Calculated properties

* InSb2S4F (C2/m), electrons: HSE06+SOC Seebeck coefficient at 300 K and a carrier concentration of 1e+18 cm⁻³ -418 μV K⁻¹, Seebeck coefficient at 300 K and a carrier concentration of 1e+19 cm⁻³ -227 μV K⁻¹, Seebeck coefficient at 300 K and a carrier concentration of 1e+20 cm⁻³ -78 μV K⁻¹, Seebeck coefficient at 300 K and a carrier concentration of 1e+21 cm⁻³ -36 μV K⁻¹
* LaMoN$_{3}$ (#15), electrons in the conduction band: HSE06+SOC Seebeck coefficient at 300 K and a carrier concentration of 1e+18 cm⁻³ -654 μV K⁻¹, Seebeck coefficient at 300 K and a carrier concentration of 1e+19 cm⁻³ -456 μV K⁻¹, Seebeck coefficient at 300 K and a carrier concentration of 1e+20 cm⁻³ -264 μV K⁻¹, Seebeck coefficient at 300 K and a carrier concentration of 1e+21 cm⁻³ -92 μV K⁻¹
* Cs$_{3}$PtH$_{5}$ (#127), p-type carriers: HSE06+SOC Seebeck coefficient at 300 K and a carrier concentration of 1e+18 cm⁻³ 448 μV K⁻¹, Seebeck coefficient at 300 K and a carrier concentration of 1e+19 cm⁻³ 254 μV K⁻¹, Seebeck coefficient at 300 K and a carrier concentration of 1e+20 cm⁻³ 95 μV K⁻¹
* sulphohalite (Na$_{6}$(SO$_{4}$)$_{2}$ClF), electrons in the conduction band: HSE06+SOC Seebeck coefficient at 300 K and a carrier concentration of 1e+18 cm⁻³ -417 μV K⁻¹, Seebeck coefficient at 300 K and a carrier concentration of 1e+19 cm⁻³ -225 μV K⁻¹, Seebeck coefficient at 300 K and a carrier concentration of 1e+20 cm⁻³ -75 μV K⁻¹
* NaLuS2 (R-3m), electrons: r²SCAN+SOC Seebeck coefficient at 300 K and a carrier concentration of 1e+18 cm⁻³ -535 μV K⁻¹, Seebeck coefficient at 300 K and a carrier concentration of 1e+19 cm⁻³ -338 μV K⁻¹, Seebeck coefficient at 300 K and a carrier concentration of 1e+20 cm⁻³ -156 μV K⁻¹, Seebeck coefficient at 300 K and a carrier concentration of 1e+21 cm⁻³ -43 μV K⁻¹
* ordered Mg$_{0.75}$Cd$_{0.25}$O (#31), p-type carriers: HSE06+SOC Seebeck coefficient at 300 K and a carrier concentration of 1e+18 cm⁻³ 725 μV K⁻¹, Seebeck coefficient at 300 K and a carrier concentration of 1e+19 cm⁻³ 527 μV K⁻¹, Seebeck coefficient at 300 K and a carrier concentration of 1e+20 cm⁻³ 330 μV K⁻¹, Seebeck coefficient at 300 K and a carrier concentration of 1e+21 cm⁻³ 146 μV K⁻¹
* ScAuGe (#186), electrons in the conduction band: r²SCAN+SOC (remark: The undoped crystal's own electrons and holes change the coefficient by 10 μV/K or more up to 10²¹ per cm³ at 300 K, up to 10²¹ at 600 K and up to 10²¹ at 900 K, and the second set's often at heavier doping and lower temperature too. Those values, of which some even have their sign reversed, hang on the overlap, and on giving electrons and holes the same relaxation time. r2SCAN can close a real gap. HSE06 gives these bands no gap) Seebeck coefficient at 300 K and a carrier concentration of 1e+18 cm⁻³ -6 μV K⁻¹, Seebeck coefficient at 300 K and a carrier concentration of 1e+19 cm⁻³ -7 μV K⁻¹, Seebeck coefficient at 300 K and a carrier concentration of 1e+20 cm⁻³ -14 μV K⁻¹, Seebeck coefficient at 300 K and a carrier concentration of 1e+21 cm⁻³ -48 μV K⁻¹
* wurtzite GaSb (#186), p-type carriers: r²SCAN+SOC (remark: The undoped crystal's own electrons and holes change the coefficient by 10 μV/K or more up to 10¹⁹ per cm³ at 600 K and up to 10¹⁹ at 900 K, and the second set's often at heavier doping and lower temperature too. Those values, of which some even have their sign reversed, hang on the gap, and on giving electrons and holes the same relaxation time. r2SCAN usually makes a gap too narrow. HSE06 gives these bands a gap of 0.50 eV) Seebeck coefficient at 300 K and a carrier concentration of 1e+18 cm⁻³ 277 μV K⁻¹, Seebeck coefficient at 300 K and a carrier concentration of 1e+19 cm⁻³ 135 μV K⁻¹, Seebeck coefficient at 300 K and a carrier concentration of 1e+20 cm⁻³ 66 μV K⁻¹
* Sr$_{3}$Co(CN)$_{3}$ (#176), electrons in the conduction band: r²SCAN+SOC (remark: The undoped crystal's own electrons and holes change the coefficient by 10 μV/K or more up to 10¹⁸ per cm³ at 900 K, and the second set's often at heavier doping and lower temperature too. Those values hang on the gap, and on giving electrons and holes the same relaxation time. r2SCAN usually makes a gap too narrow. HSE06 gives these bands a gap of 1.68 eV) Seebeck coefficient at 300 K and a carrier concentration of 1e+18 cm⁻³ -485 μV K⁻¹, Seebeck coefficient at 300 K and a carrier concentration of 1e+19 cm⁻³ -290 μV K⁻¹, Seebeck coefficient at 300 K and a carrier concentration of 1e+20 cm⁻³ -117 μV K⁻¹, Seebeck coefficient at 300 K and a carrier concentration of 1e+21 cm⁻³ -26 μV K⁻¹
* TlBa$_{2}$SbO$_{6}$ (#225), p-type carriers: r²SCAN+SOC (remark: The undoped crystal's own electrons and holes change the coefficient by 10 μV/K or more up to 10¹⁹ per cm³ at 300 K, up to 10²⁰ at 600 K and up to 10²¹ at 900 K, and the second set's often at heavier doping and lower temperature too. Those values, of which some even have their sign reversed, hang on the gap, and on giving electrons and holes the same relaxation time. r2SCAN usually makes a gap too narrow. HSE06 gives these bands a gap of 1.10 eV) Seebeck coefficient at 300 K and a carrier concentration of 1e+18 cm⁻³ 118 μV K⁻¹, Seebeck coefficient at 300 K and a carrier concentration of 1e+19 cm⁻³ 538 μV K⁻¹, Seebeck coefficient at 300 K and a carrier concentration of 1e+20 cm⁻³ 357 μV K⁻¹, Seebeck coefficient at 300 K and a carrier concentration of 1e+21 cm⁻³ 172 μV K⁻¹
* LaCuOTe (#129), electrons in the conduction band: r²SCAN+SOC Seebeck coefficient at 300 K and a carrier concentration of 1e+18 cm⁻³ -424 μV K⁻¹, Seebeck coefficient at 300 K and a carrier concentration of 1e+19 cm⁻³ -232 μV K⁻¹, Seebeck coefficient at 300 K and a carrier concentration of 1e+20 cm⁻³ -80 μV K⁻¹, Seebeck coefficient at 300 K and a carrier concentration of 1e+21 cm⁻³ -61 μV K⁻¹
* NbSiSb (#129), electrons in the conduction band: r²SCAN+SOC (remark: The undoped crystal's own electrons and holes change the coefficient by 10 μV/K or more up to 10²¹ per cm³ at 300 K, up to 10²¹ at 600 K and up to 10²¹ at 900 K, and the second set's often at heavier doping and lower temperature too. Those values hang on the overlap, and on giving electrons and holes the same relaxation time. HSE06 gives these bands no gap) Seebeck coefficient at 300 K and a carrier concentration of 1e+18 cm⁻³ -7 μV K⁻¹, Seebeck coefficient at 300 K and a carrier concentration of 1e+19 cm⁻³ -7 μV K⁻¹, Seebeck coefficient at 300 K and a carrier concentration of 1e+20 cm⁻³ -8 μV K⁻¹, Seebeck coefficient at 300 K and a carrier concentration of 1e+21 cm⁻³ -6 μV K⁻¹
* MgZn2N2 (P-3m1), holes: HSE06+SOC Seebeck coefficient at 300 K and a carrier concentration of 1e+18 cm⁻³ 576 μV K⁻¹, Seebeck coefficient at 300 K and a carrier concentration of 1e+19 cm⁻³ 378 μV K⁻¹, Seebeck coefficient at 300 K and a carrier concentration of 1e+20 cm⁻³ 192 μV K⁻¹, Seebeck coefficient at 300 K and a carrier concentration of 1e+21 cm⁻³ 62 μV K⁻¹
* MgInAlS4 (I-4), holes: r²SCAN+SOC Seebeck coefficient at 300 K and a carrier concentration of 1e+18 cm⁻³ 732 μV K⁻¹, Seebeck coefficient at 300 K and a carrier concentration of 1e+19 cm⁻³ 534 μV K⁻¹, Seebeck coefficient at 300 K and a carrier concentration of 1e+20 cm⁻³ 338 μV K⁻¹, Seebeck coefficient at 300 K and a carrier concentration of 1e+21 cm⁻³ 156 μV K⁻¹
* AuSnAs (#5), p-type carriers: r²SCAN+SOC (remark: The undoped crystal's own electrons and holes change the coefficient by 10 μV/K or more up to 10¹⁹ per cm³ at 300 K, up to 10²⁰ at 600 K and up to 10²⁰ at 900 K, and the second set's often at heavier doping and lower temperature too. Those values, of which some even have their sign reversed, hang on the gap, and on giving electrons and holes the same relaxation time. r2SCAN usually makes a gap too narrow. HSE06 gives these bands a gap of 0.14 eV) Seebeck coefficient at 300 K and a carrier concentration of 1e+18 cm⁻³ -33 μV K⁻¹, Seebeck coefficient at 300 K and a carrier concentration of 1e+19 cm⁻³ 130 μV K⁻¹, Seebeck coefficient at 300 K and a carrier concentration of 1e+20 cm⁻³ 98 μV K⁻¹, Seebeck coefficient at 300 K and a carrier concentration of 1e+21 cm⁻³ 35 μV K⁻¹
* Na2CaP2O7 (P-1), electrons: HSE06+SOC Seebeck coefficient at 300 K and a carrier concentration of 1e+18 cm⁻³ -412 μV K⁻¹, Seebeck coefficient at 300 K and a carrier concentration of 1e+19 cm⁻³ -220 μV K⁻¹, Seebeck coefficient at 300 K and a carrier concentration of 1e+20 cm⁻³ -72 μV K⁻¹
* Sr$_{2}$BiV$_{3}$O$_{11}$ (#2), electrons in the conduction band: r²SCAN+SOC (remark: The electrons are so heavy that they may hop rather than move in bands, which the calculation assumes) Seebeck coefficient at 300 K and a carrier concentration of 1e+18 cm⁻³ -724 μV K⁻¹, Seebeck coefficient at 300 K and a carrier concentration of 1e+19 cm⁻³ -526 μV K⁻¹, Seebeck coefficient at 300 K and a carrier concentration of 1e+20 cm⁻³ -328 μV K⁻¹, Seebeck coefficient at 300 K and a carrier concentration of 1e+21 cm⁻³ -132 μV K⁻¹
* alpha-ZnMoO$_{4}$, electrons in the conduction band: r²SCAN+SOC (remark: The electrons are so heavy that they may hop rather than move in bands, which the calculation assumes) Seebeck coefficient at 300 K and a carrier concentration of 1e+18 cm⁻³ -672 μV K⁻¹, Seebeck coefficient at 300 K and a carrier concentration of 1e+19 cm⁻³ -474 μV K⁻¹, Seebeck coefficient at 300 K and a carrier concentration of 1e+20 cm⁻³ -278 μV K⁻¹, Seebeck coefficient at 300 K and a carrier concentration of 1e+21 cm⁻³ -93 μV K⁻¹
* Pd$_{2}$Sb (#36), electrons in the conduction band: r²SCAN+SOC (remark: The undoped crystal's own electrons and holes change the coefficient by 10 μV/K or more up to 10²¹ per cm³ at 300 K, up to 10²¹ at 600 K and up to 10²¹ at 900 K, and the second set's often at heavier doping and lower temperature too. Those values, of which some even have their sign reversed, hang on the overlap, and on giving electrons and holes the same relaxation time. HSE06 gives these bands no gap) Seebeck coefficient at 300 K and a carrier concentration of 1e+18 cm⁻³ -2 μV K⁻¹, Seebeck coefficient at 300 K and a carrier concentration of 1e+19 cm⁻³ -2 μV K⁻¹, Seebeck coefficient at 300 K and a carrier concentration of 1e+20 cm⁻³ -2 μV K⁻¹, Seebeck coefficient at 300 K and a carrier concentration of 1e+21 cm⁻³ 0 μV K⁻¹
* Ba4Nb2WO12 (R3m), holes: HSE06+SOC (remark: The holes are so heavy that they may hop rather than move in bands, which the calculation assumes) Seebeck coefficient at 300 K and a carrier concentration of 1e+18 cm⁻³ 790 μV K⁻¹, Seebeck coefficient at 300 K and a carrier concentration of 1e+19 cm⁻³ 592 μV K⁻¹, Seebeck coefficient at 300 K and a carrier concentration of 1e+20 cm⁻³ 394 μV K⁻¹, Seebeck coefficient at 300 K and a carrier concentration of 1e+21 cm⁻³ 196 μV K⁻¹
* magnesite (MgCO$_{3}$) (#167), p-type carriers: HSE06+SOC Seebeck coefficient at 300 K and a carrier concentration of 1e+18 cm⁻³ 824 μV K⁻¹, Seebeck coefficient at 300 K and a carrier concentration of 1e+19 cm⁻³ 626 μV K⁻¹, Seebeck coefficient at 300 K and a carrier concentration of 1e+20 cm⁻³ 428 μV K⁻¹, Seebeck coefficient at 300 K and a carrier concentration of 1e+21 cm⁻³ 232 μV K⁻¹
* Ca$_{3}$BiAs (#59), p-type carriers: HSE06+SOC Seebeck coefficient at 300 K and a carrier concentration of 1e+18 cm⁻³ 481 μV K⁻¹, Seebeck coefficient at 300 K and a carrier concentration of 1e+19 cm⁻³ 288 μV K⁻¹, Seebeck coefficient at 300 K and a carrier concentration of 1e+20 cm⁻³ 120 μV K⁻¹, Seebeck coefficient at 300 K and a carrier concentration of 1e+21 cm⁻³ 27 μV K⁻¹
* pirquitasite (Ag$_{2}$ZnSnS$_{4}$) (#82), p-type carriers: r²SCAN+SOC (remark: The undoped crystal's own electrons and holes change the coefficient by 10 μV/K or more up to 10¹⁸ per cm³ at 900 K, and the second set's often at heavier doping and lower temperature too. Those values hang on the gap, and on giving electrons and holes the same relaxation time. r2SCAN usually makes a gap too narrow. HSE06 gives these bands a gap of 1.63 eV) Seebeck coefficient at 300 K and a carrier concentration of 1e+18 cm⁻³ 504 μV K⁻¹, Seebeck coefficient at 300 K and a carrier concentration of 1e+19 cm⁻³ 314 μV K⁻¹, Seebeck coefficient at 300 K and a carrier concentration of 1e+20 cm⁻³ 166 μV K⁻¹, Seebeck coefficient at 300 K and a carrier concentration of 1e+21 cm⁻³ 71 μV K⁻¹
* MgIn2Se2S2 (R-3m), holes: HSE06+SOC Seebeck coefficient at 300 K and a carrier concentration of 1e+18 cm⁻³ 675 μV K⁻¹, Seebeck coefficient at 300 K and a carrier concentration of 1e+19 cm⁻³ 478 μV K⁻¹, Seebeck coefficient at 300 K and a carrier concentration of 1e+20 cm⁻³ 289 μV K⁻¹, Seebeck coefficient at 300 K and a carrier concentration of 1e+21 cm⁻³ 115 μV K⁻¹
* Ba$_{3}$CaBi$_{2}$O$_{9}$ (#164), p-type carriers: r²SCAN+SOC (remark: The undoped crystal's own electrons and holes change the coefficient by 10 μV/K or more up to 10¹⁹ per cm³ at 600 K and up to 10²⁰ at 900 K, and the second set's often at heavier doping and lower temperature too. Those values, of which some even have their sign reversed, hang on the gap, and on giving electrons and holes the same relaxation time. r2SCAN usually makes a gap too narrow. HSE06 gives these bands a gap of 1.38 eV) Seebeck coefficient at 300 K and a carrier concentration of 1e+18 cm⁻³ 743 μV K⁻¹, Seebeck coefficient at 300 K and a carrier concentration of 1e+19 cm⁻³ 545 μV K⁻¹, Seebeck coefficient at 300 K and a carrier concentration of 1e+20 cm⁻³ 348 μV K⁻¹, Seebeck coefficient at 300 K and a carrier concentration of 1e+21 cm⁻³ 159 μV K⁻¹
* Ba$_{2}$AgCuS$_{2}$F$_{2}$ (#115), p-type carriers: r²SCAN+SOC Seebeck coefficient at 300 K and a carrier concentration of 1e+18 cm⁻³ 646 μV K⁻¹, Seebeck coefficient at 300 K and a carrier concentration of 1e+19 cm⁻³ 448 μV K⁻¹, Seebeck coefficient at 300 K and a carrier concentration of 1e+20 cm⁻³ 252 μV K⁻¹, Seebeck coefficient at 300 K and a carrier concentration of 1e+21 cm⁻³ 71 μV K⁻¹
* BiCuOTe (P4/nmm), holes: r²SCAN+SOC (remark: The undoped crystal's own electrons and holes change the coefficient by 10 μV/K or more up to 10²⁰ per cm³ at 300 K, up to 10²⁰ at 600 K and up to 10²¹ at 900 K, and the second set's often at heavier doping and lower temperature too. Those values, of which some even have their sign reversed, hang on the overlap, and on giving electrons and holes the same relaxation time. r2SCAN can close a real gap. HSE06 gives these bands a gap of 0.20 eV) Seebeck coefficient at 300 K and a carrier concentration of 1e+18 cm⁻³ 12 μV K⁻¹, Seebeck coefficient at 300 K and a carrier concentration of 1e+19 cm⁻³ 25 μV K⁻¹, Seebeck coefficient at 300 K and a carrier concentration of 1e+20 cm⁻³ 106 μV K⁻¹, Seebeck coefficient at 300 K and a carrier concentration of 1e+21 cm⁻³ 59 μV K⁻¹
* ordered GeTe$_{0.5}$Se$_{0.5}$ (#166), p-type carriers: HSE06+SOC Seebeck coefficient at 300 K and a carrier concentration of 1e+18 cm⁻³ 255 μV K⁻¹, Seebeck coefficient at 300 K and a carrier concentration of 1e+19 cm⁻³ 104 μV K⁻¹, Seebeck coefficient at 300 K and a carrier concentration of 1e+20 cm⁻³ 60 μV K⁻¹
* InS (#139), p-type carriers: HSE06+SOC Seebeck coefficient at 300 K and a carrier concentration of 1e+18 cm⁻³ 449 μV K⁻¹, Seebeck coefficient at 300 K and a carrier concentration of 1e+19 cm⁻³ 256 μV K⁻¹, Seebeck coefficient at 300 K and a carrier concentration of 1e+20 cm⁻³ 97 μV K⁻¹, Seebeck coefficient at 300 K and a carrier concentration of 1e+21 cm⁻³ 35 μV K⁻¹
* RbH$_{2}$PO$_{4}$·H$_{2}$O (#14), electrons in the conduction band: HSE06+SOC Seebeck coefficient at 300 K and a carrier concentration of 1e+18 cm⁻³ -404 μV K⁻¹, Seebeck coefficient at 300 K and a carrier concentration of 1e+19 cm⁻³ -214 μV K⁻¹, Seebeck coefficient at 300 K and a carrier concentration of 1e+20 cm⁻³ -68 μV K⁻¹
* Sc2GeTe4 (C2/m), electrons: r²SCAN+SOC (remark: The undoped crystal's own electrons and holes change the coefficient by 10 μV/K or more up to 10¹⁹ per cm³ at 600 K and up to 10²⁰ at 900 K, and the second set's often at heavier doping and lower temperature too. Those values hang on the gap, and on giving electrons and holes the same relaxation time. r2SCAN usually makes a gap too narrow. HSE06 gives these bands a gap of 0.66 eV) Seebeck coefficient at 300 K and a carrier concentration of 1e+18 cm⁻³ -487 μV K⁻¹, Seebeck coefficient at 300 K and a carrier concentration of 1e+19 cm⁻³ -297 μV K⁻¹, Seebeck coefficient at 300 K and a carrier concentration of 1e+20 cm⁻³ -145 μV K⁻¹, Seebeck coefficient at 300 K and a carrier concentration of 1e+21 cm⁻³ -35 μV K⁻¹
* Pb$_{9}$TiO$_{11}$ (#75), electrons in the conduction band: HSE06+SOC Seebeck coefficient at 300 K and a carrier concentration of 1e+18 cm⁻³ -413 μV K⁻¹, Seebeck coefficient at 300 K and a carrier concentration of 1e+19 cm⁻³ -224 μV K⁻¹, Seebeck coefficient at 300 K and a carrier concentration of 1e+20 cm⁻³ -95 μV K⁻¹, Seebeck coefficient at 300 K and a carrier concentration of 1e+21 cm⁻³ -25 μV K⁻¹